Calculated properties

DFT-HSE06 predicts that Ra$_{2}$Sn (Pnma) has a net spin moment of 0.0 Bohr magnetons per atom.
r2SCAN + spin-orbit coupling predicts that B$_{2}$Fe$_{5}$Hf$_{2}$V (P4/mbm) has a μ$_{orb}$ of Hf (spins ∥ c) of -0.001 μB, a μ$_{orb}$ of V (spins ∥ c) of -0.003 μB, a Hf orbital magnetic moment (spin quantization axis along a) of -0.003 μB and a V orbital magnetic moment (spin quantization axis along a) of -0.002 μB.
DFT-r2SCAN predicts that BaZn3 (P63/mmc) has an interband imaginary permittivity ε″ at 0.5 eV of 38, an interband imaginary permittivity ε″ at 0.75 eV of 35, an interband imaginary permittivity ε″ at 1 eV of 31, an interband imaginary permittivity ε″ at 1.25 eV of 17, an interband imaginary permittivity ε″ at 1.5 eV of 12 and an interband imaginary permittivity ε″ at 2 eV of 19.
r2SCAN shifted to the HSE06 gap predicts that Mn$_{3}$Nd$_{2}$S$_{12}$Sb$_{4}$ (P$\bar{1}$) (remark: 4f levels left out) has a calculated offset of the absorption onset above the band gap of 0.36 eV, a direct absorption onset at α = 10 μm⁻¹ of 2.55 eV, an absorption coefficient at 589 nm from direct transitions of 1.0 per μm and an ideal solar cell efficiency for a 0.5 μm thick absorber with direct absorption only of 16.4 %.
r2SCAN+rVV10 gives the (011) surface of AsN9 (P21/c) a surface electron affinity (semilocal DFT) of 3.71 eV and an E$_{vac}$ − E$_{VBM}$ (semilocal DFT) of 7.20 eV.
r2SCAN+U predicts that NiGa2O4 (Imma) has a maximum spin moment within an atomic sphere of 1.68 μB and an energy difference E$_{non}$-AM − E$_{AM}$ between the most stable non-altermagnetic and altermagnetic orders of -2.9 meV per magnetic atom.
DFT-r2SCAN predicts that AlAsB$_{3}$N$_{3}$ (Pmm2) has a ρ$_{calc}$ of 3.608 g/cm^3, a mean NN distance of 1.657 Å, a length of lattice vector a of 2.578 Å, a unit-cell parameter b of 2.723 Å, a cell parameter along the c axis of 11.56 Å and a mean radius of the first coordination shell around the nitrogen site of 1.584 Å.
r2SCAN+rVV10 predicts that calcium sulfide (100) on c-BN(100) has an interfacial work of separation of 0.734 J/m^2, a shortest interatomic distance across the interface of 2.02 Å and a potential step due to the interface dipole of -1.41 eV.
r2SCAN+U predicts that the (112) facet of K$_{2}$MnO$_{3}$ (Cmcm) (remark: perhaps lowered by a distortion) has a γ$_{surf}$ of 0.6 J/m^2.
DFT-r2SCAN predicts that a neutral Sc vacancy in Sc2VIr5B2 (P4/mbm) (Sc-rich) has a defect formation energy of 3.6 eV.
DFT-r2SCAN gives Ba$_{3}$Si$_{4}$Zn$_{2}$ (C2/m) a ħω_ph at 50% of cumulative ρ(77 K) of 14 meV.
r2SCAN with HSE06 band edges predicts that $\mathrm{C_{O}}$ in NZP-type O$_{12}$P$_{3}$RbZr$_{2}$ (36f position, fractional coordinates 0.05, 0.21, 0.2, synthesis conditions most favouring the defect) (remark: further charges may be stable) has a midgap formation energy of 4.42 eV.
DFT-r2SCAN predicts that Au$_{2}$BaGa$_{2}$ (P4/nmm) has a ρ$_{calc}$ of 9.74 g/cm^3.
DFT-r2SCAN predicts that Dy$_{5}$Mg$_{24}$ (I$\bar{4}$3m) has an elastic stiffness constant C$_{11}$ of 83.2 GPa, an elastic stiffness constant C$_{12}$ of 21.2 GPa and an elastic stiffness constant C$_{44}$ of 20.1 GPa.
r2SCAN+rVV10 gives lead chloride (001) on ditellurium pentoxide (100) an interfacial work of separation of 0.645 J/m^2, a shortest interatomic distance across the interface of 2.27 Å and a potential step due to the interface dipole of -2.08 eV.
DFT-r2SCAN predicts that BaGeMg (P4/nmm) has a mean phonon frequency ⟨ω⟩ for Ba atoms of 77 cm-1, a mean phonon frequency ⟨ω⟩ for Mg atoms of 212 cm-1 and a mean phonon frequency ⟨ω⟩ for Ge atoms of 124 cm-1.